DFT results

Formula	Symmetry	System	Method	Remark	Result	experiment
GaYB₂O₆	R3̄	-	DFT-HSE06	-	calculated direct band gap 7.192 eV; m_h* (harmonic average over directions) 2.128 m0	-
Zn₂CdS₃	Cc	p-type carriers	HSE06+SOC	-	Seebeck coefficient at 900 K and a carrier concentration of 1e+18 cm⁻³ 734 μV K⁻¹; Seebeck coefficient at 900 K and a carrier concentration of 1e+19 cm⁻³ 535 μV K⁻¹; Seebeck coefficient at 900 K and a carrier concentration of 1e+20 cm⁻³ 339 μV K⁻¹; Seebeck coefficient at 900 K and a carrier concentration of 1e+21 cm⁻³ 155 μV K⁻¹	-
SrIrGe	P63/mmc	-	DFT-r2SCAN	-	hyperbolic bandwidth 0.20 eV; average imaginary part of the interband relative permittivity (800–2500 nm) 10	-
Ni2RhPt6	C2/m	-	DFT-r2SCAN	-	ρ × λ (worst axis) 20.3 ×10⁻¹⁶ Ω m²	-
ilmenite-type SnZnO₃	R3̄	-	DFT-r2SCAN	-	electronic part of the relative permittivity (ε_el) 4.25; lowest optical phonon frequency at Γ 118 cm⁻¹; highest phonon frequency at Γ with the non-analytical term correction 649 cm⁻¹; average frequency of the IR-active modes 228 cm⁻¹	-
amorphous LaAlO (atomic ratio La:Al:O = 20:20:60)	-	arsenic incorporated on the oxygen site (AsO)	DFT-HSE06	this method failed its lab check; a learned potential made the glass	σ[ε(+1/0)] over sites, level referenced to the VBM 0.27 eV; σ[ε(0/-1)] over sites, level referenced to the VBM 0.25 eV; σ[ε(+1/-1)] over sites, level referenced to the VBM 0.23 eV	-
Zn₃TeS₂	Cc	nickel incorporated on the zinc sublattice (NiZn), lattice site 4a (0.04 0.4 0.03), growth environment most favourable for its incorporation	r²SCAN with HSE06 band edges	-	formation energy (charge +2, Fermi level at VBM) 0.69 eV; formation energy (charge +1, Fermi level at VBM) 0.32 eV; formation energy (charge 0, Fermi level at VBM) 0.47 eV; formation energy (charge -1, Fermi level at VBM) 2.17 eV; formation energy (charge -2, Fermi level at VBM) 5.06 eV	-
IrAg₂CaF₈	P2/m	-	DFT-r2SCAN	-	occupation n_4d per Ag atom 9.8; DOS-weighted average of E − E_F over occupied Ag 4d states -1.42 eV; occupation n_5d per Ir atom 6.6; DOS-weighted average of E − E_F over occupied Ir 5d states -2.99 eV; occupation n_2p per F atom 5.6; DOS-weighted average of E − E_F over occupied F 2p states -4.68 eV	-
RhGaSr₃O₆	R3̄c	-	DFT-HSE06	-	electronic part of the relative permittivity (ε_el) 4.14; n 2.04; birefringence 0.184; electronic zero-frequency reflectivity R(0) 0.116; electronic dipole polarizability 17.8 Å³ per formula unit	-
ferroelectric orthorhombic HfO₂	-	silicon-aluminum pair (SiHf–AlHf)	PBE0	the host may rearrange around Al_Hf–Si_Hf(+1)	binding energy E_b (energy released on pairing) for (Al(Hf)-Si(Hf)) (q = +1) formed from Al(Hf) (q = 0) + Si(Hf) (q = +1) 0.57 eV	-
C7H11KO9S	P-1	-	r²SCAN+rVV10	-	average net Bader charge per K atom 0.89 e; average net Bader charge per H atom 0.48 e; average net Bader charge per C atom 0.30 e; average net Bader charge per O atom -1.30 e; average net Bader charge per S atom 3.37 e	-
Ta₂InBiO₈	P1̄	-	DFT-r2SCAN	-	F_vib including zero-point energy at 50 K 63 meV per atom; F_vib including zero-point energy at 100 K 61 meV per atom; F_vib including zero-point energy at 200 K 50 meV per atom; F_vib including zero-point energy at 298 K 31 meV per atom; F_vib including zero-point energy at 600 K -63 meV per atom; F_vib including zero-point energy at 1000 K -243 meV per atom	-
AgYbSe₂	P2₁2₁2₁	-	r²SCAN+rVV10	-	occupation n_4d per Ag atom 9.8; DOS-weighted average of E − E_F over occupied Ag 4d states -3.54 eV; occupation n_5d per Yb atom 1.9; occupation n_4f per Yb atom 13.4; DOS-weighted average of E − E_F over occupied Yb 4f states -1.28 eV; occupation n_4p per Se atom 4.7	-
Au₄CsRbP₂	I4̄m2	-	DFT-PBEsol	-	m_h* (harmonic average over directions) 0.282 m0; VRH shear modulus G 5.81 GPa; polycrystalline Young's modulus (Hill) 16.55 GPa; VRH Poisson's ratio 0.425; longitudinal sound velocity v_l (polycrystalline) 2.518 km s⁻¹	-
Ti₂N	P3̄m1	constrained to the Hf₂N lattice	DFT-r2SCAN	-	N(E) within ~0.2 eV of E_F 0.843 states/eV per atom; average v_F 2.272 10⁵ m/s	-
Sb_Si at the C49-TiSi₂(010)/Si(001) interface	-	areal density 1.69 × 10¹⁴ cm⁻²	DFT-r2SCAN	the contact is strongly strained; the reference site may not be converged; a lone dopant may differ; an idealized interface; this method failed its lab check	dopant segregation energy (interface minus Si bulk) -1.11 eV; interface segregation energy relative to bulk C49-TiSi₂ -2.02 eV; redistribution energy of the dopant from bulk Si into bulk C49-TiSi₂ 0.91 eV	-
Ni5SiBi	P4/mmm	-	DFT-r2SCAN	-	ρ × λ (worst axis) 15.4 ×10⁻¹⁶ Ω m²	-
NbTiMg₂N₄	P2/m	-	DFT-r2SCAN	-	450 nm reflectance 37 %; 550 nm reflectance 28 %; 633 nm reflectance 22 %; 650 nm reflectance 20 %	-
ZrMg₅Sc₄	P4/mmm	-	DFT-r2SCAN	-	elastic tensor component C11 70.6 GPa; elastic tensor component C12 49.0 GPa; elastic tensor component C13 48.8 GPa; elastic tensor component C33 67.5 GPa; elastic tensor component C44 63.6 GPa; elastic tensor component C66 57.2 GPa	-
tetragonal BiOBr	P4/nmm	-	SCAN	-	a 3.920 Å; unit cell dimension c 8.456 Å	a = 3.916, c = 8.077 Å (PbFCl type)
Sc4InSiC2	P-6m2	-	DFT-r2SCAN	-	ΔE_f -0.7 eV per atom	-
KCdSb	P4/nmm	-	r²SCAN+SOC	The undoped crystal's own electrons and holes change the coefficient by 10 μV/K or more up to 10²⁰ per cm³ at 300 K, up to 10²⁰ at 600 K and up to 10²⁰ at 900 K, and the second set's often at heavier doping and lower temperature too. Those values, of which some even have their sign reversed, hang on the gap, and on giving electrons and holes the same relaxation time. r2SCAN usually makes a gap too narrow. HSE06 gives these bands a gap of 0.14 eV	Seebeck tensor component S_aa at room temperature without doping -38 μV K⁻¹; Seebeck tensor component S_aa at 600 K without doping -38 μV K⁻¹; Seebeck tensor component S_aa at 900 K without doping -32 μV K⁻¹	-
YScGa	P4/nmm	-	vdW-DF-cx	-	average volume per atom 23 Å^3/atom	-
GaZn₅Hf₆	Immm	-	DFT-r2SCAN	-	density of states at the Fermi level with spin-orbit coupling 0.43 per eV per atom	-
Ba2SiS4	P21/m	-	r²SCAN+rVV10	-	effective mass of electrons 1.00 m0	-
AuCs₂	P4₂/mnm	-	r²SCANh	-	calculated band gap 0.0 eV	-
NpHg₂Br₄	P1̄	-	r²SCAN+U	-	average volume per atom 34 Å^3/atom	-
SrCu2Se2	Fddd	-	DFT-r2SCAN	-	electron m* (∥ b) 0.14 m0; conduction-band effective mass along a 0.16 m0; electron effective mass along [001] 0.17 m0	-
(010)-oriented W₂ZrHfC₄ surface	C2/m	d_slab = 6.3 Å	HSE12s	-	calculated band gap 0.0 eV	-
Rh₆TaSb	Cmmm	-	DFT-r2SCAN	-	average volume per atom 16 Å^3/atom	-
Ga₂PtCa₅	I4/mcm	-	DFT-r2SCAN	-	average net Bader charge per Ca atom 1.26 e; average net Bader charge per Pt atom -2.87 e; average net Bader charge per Ga atom -1.69 e	-
FeRh3	I4/mmm	-	DFT-r2SCAN	-	elastic tensor component C11 340 GPa; elastic tensor component C12 208 GPa; elastic tensor component C13 184 GPa; elastic tensor component C33 347 GPa; elastic tensor component C44 158 GPa; elastic tensor component C66 173 GPa	-